DFT results

Pb3NiTa2O9 (space group Cm) / PBE+U / unit cell volume (30 atoms): 410.7 Å³
lithium indium telluride (LiInTe2) (space group P3m1, no. 156) / PET-OMat-S (machine-learned potential) / unit cell volume (4 atoms): 136.3 Å³
Li6SiWTe8 (space group P-42m, no. 111) / PET-MAD-S 1.6 (machine-learned potential) / unit cell volume: 575.4 Å³ / number of atoms in the cell: 16
GaInSc6 (space group Pm-3, no. 200) / r²SCAN / unit cell volume: 176.8 Å³ / number of formula units Z: 1
Fe3B4 (space group Immm, no. 71) / PBEsol / unit cell volume (Z = 2): 105.0 Å³
Hf4TlTe5 (space group P-6m2, no. 187) / r²SCAN+rVV10 / unit cell volume: 254.0 Å³ / number of atoms in the cell: 10
MgLiSc4 (space group P-1, no. 2) / r²SCAN+D3(BJ) / unit cell volume (12 atoms): 273.8 Å³ / volume per atom: 22.82 Å³
Sn2GeSi (space group P-4m2) / LDA / unit cell volume: 109.8 Å³ / number of formula units Z: 1
ZnSnPbSe3 (space group I4mm, no. 107) / r²SCAN / unit cell volume (12 atoms): 315.0 Å³
Mg2NF (space group P-3m1, no. 164) / PBE / unit cell volume (4 atoms): 48.01 Å³
ReNbS4 (space group P-6m2, no. 187) / PBE+D3(BJ) / unit cell volume: 106.6 Å³ / number of formula units Z: 1
Ir2As3N (space group P21, no. 4) / r²SCAN / unit cell volume: 189.4 Å³ / number of atoms in the cell: 12 / volume per atom: 15.78 Å³
Zn4S2SeTe (space group R3m, no. 160) / Stillinger-Weber (force field) / unit cell volume (hexagonal axes): 550.0 Å³ / number of formula units Z: 3 / volume per atom: 22.92 Å³
Cu4Ge (space group I4/m) / r²SCAN+SOC / unit cell volume (Z = 2): 121.5 Å³
hexagonal Pd2Ge (space group P-62m, no. 189) / r²SCAN / unit cell volume: 135.5 Å³ / number of formula units Z: 3
Al8Cu2Ni5Ir (space group Cmmm, no. 65) / SevenNet-l3i5 (machine-learned potential) / unit cell volume (Z = 2): 402.4 Å³
Zn3Cu2Y (space group P6/mmm, no. 191) / SevenNet-l3i5 (machine-learned potential) / unit cell volume (Z = 1): 97.43 Å³
Ge2As2Se5 (space group P-3m1, no. 164) / r²SCAN+rVV10 / unit cell volume (9 atoms): 202.9 Å³
CdMgSSe (space group P3m1, no. 156) / r²SCAN+rVV10 / unit cell volume: 204.0 Å³ / number of atoms in the cell: 8
BeCo2Si (space group Fm-3m, no. 225) / r²SCAN / unit cell volume (Z = 4): 149.6 Å³ / volume per atom: 9.350 Å³
Co2Fe (space group I4/mmm, no. 139) / PBEsol / unit cell volume (6 atoms): 64.33 Å³
Li2BeF4 (space group R-3) / PET-OMat (a learned potential that was trained on PBE), at its own relaxed structure and not DFT's / unit cell volume (hexagonal axes): 1415 Å³ / number of atoms in the cell: 126
W5MoSrS8 (space group P1, no. 1) / MACE-MPA-0 (machine-learned potential) / unit cell volume (15 atoms): 284.2 Å³
yttrium oxycarbonate (Y2O2(CO3)) (space group Cmcm, no. 63) / r²SCAN / unit cell volume (32 atoms): 387.8 Å³